DFT-r2SCAN gives the (001) surface of Ag2F5 (P-1) (ending in F over F and F) a work function of 8.8 eV.

DFT-r2SCAN predicts that the (111) surface of LaRhSi (P213, No. 198) (top layer Rh, then 3 Si) has a work function of 4.0 eV.

DFT-r2SCAN predicts that the (0001) surface of Zr6CuTe2 (P-62m, No. 189) (top layer Zr3Cu, then Zr3Te2) has a work function of 3.4 eV.

DFT-r2SCAN predicts that the (210) surface of Mn3NiSi (P213, No. 198) has a work function of 4.2 eV.

DFT-r2SCAN gives the (013) surface of BaAu2Ga2 (Pnma, No. 62) a work function of 3.2 eV.

DFT-r2SCAN gives the (110) surface of ScCu2Al (Fm-3m, No. 225) a work function of 3.8 eV.

DFT-r2SCAN predicts that the (100) surface of Pt5AgSi (P4/mmm) (ending in Pt3Si over Pt2Ag) has a work function of 5.5 eV.

DFT-r2SCAN gives the (110) surface of NbNiB (Cmcm, No. 63) (top layer Nb, then Ni) a work function of 3.6 eV.

DFT-r2SCAN gives the (111) surface of antiperovskite copper palladium nitride (top layer a half layer of N, then PdCu3) a work function of 5.5 eV.

DFT-HSE06 gives Br substituting for Te (next to 1 Bi and 5 Sb) in a sheet of BiSb3Se4Te2 (1 in 4) a work function of 4.7 eV.

r²SCAN+D3(BJ) gives the (10-10) surface of Y2PdAs2 (P63mc, No. 186) (14.7 Å thick film) a work function of 3.6 eV.

DFT-r2SCAN gives the (100) surface of MnFe3Si8 (P4/mmm) (ending in MnFe3 over 8 Si) a work function of 4.2 eV.

DFT-r2SCAN predicts that the (11-20) surface of V2Mo (P-3m1) has a work function of 4.7 eV.

DFT-r2SCAN predicts that the (100) surface of CrRh2Te4 (C2/m, No. 12) (top layer Cr, then 2 Te) has a work function of 3.6 eV.

DFT-r2SCAN gives the (101) surface of Pd2Be (I4/mmm) (ending in half a plane of Be over Pd) a work function of 4.5 eV.

DFT-r2SCAN predicts that the (110) surface of MgRh2P (Pnma) has a work function of 4.4 eV.

DFT-r2SCAN predicts that the (001) surface of BaGe2P2 (P42mc, No. 105) (top layer a half layer of Ba, then 2 Ge) has a work function of 3.9 eV.

DFT-r2SCAN predicts that the (110) surface of CsNi2F6 (Fd-3m, No. 227) (top layer 2 F, then Ni) has a work function of 8.0 eV.

DFT (LDA) gives the (001) surface of Sn2HgBi2 (P-1, No. 2) (5.7 Å thick film) a work function of 4.6 eV.

DFT-r2SCAN predicts that the (110) surface of NiPt5GaAl (P4/mmm, No. 123) has a work function of 4.9 eV.

DFT-r2SCAN predicts that the (201) surface of Zr2Nb2C3 (C2/m, No. 12) has a work function of 3.5 eV.

DFT-HSE06 gives the (001) surface of OsSbTe (P21/c, No. 14) (9.2 Å thick film) (remark: doubtful) a work function of 4.8 eV.

DFT-r2SCAN gives the (001) surface of FePt2Cu (P4/mmm) (ending in 2 Pt over FeCu) a work function of 5.3 eV.

DFT-r2SCAN gives the (10-11) surface of Ru7B3 (P63mc, No. 186) (top layer B, then 4 Ru) a work function of 4.8 eV.

PBEsol+D3 predicts that the (100) surface of BaZn2Si2 (I4/mmm) (4.4 Å film) has a work function of 3.1 eV.

DFT-r2SCAN gives the (100) surface of Sc4Mg3Ga (P4/mmm, No. 123) (top layer 4 Sc, then Mg3Ga) a work function of 3.1 eV.

DFT-r2SCAN gives the (010) surface of CsRe2O6 (Cmmm) a work function of 1.4 eV.

DFT-r2SCAN gives the (001) surface of Sr3In5 (Cmcm, No. 63) (top layer a half layer of SrIn, then Sr) a work function of 2.8 eV.

DFT-r2SCAN gives the (100) surface of Pd21Ge8 (I41/a, No. 88) (top layer Ge, then Pd) a work function of 4.8 eV.

DFT-r2SCAN predicts that the (100) surface of NbNiB2 (Pnma, No. 62) (top layer 2 Ni, then Nb) has a work function of 4.5 eV.

DFT-r2SCAN predicts that the (101) surface of HfTaSn (I4/mmm, No. 139) (top layer a half layer of Sn, then Ta) has a work function of 4.6 eV.

DFT-r2SCAN gives the (114) surface of ScPd2Si2 (I4/mmm, No. 139) a work function of 4.3 eV.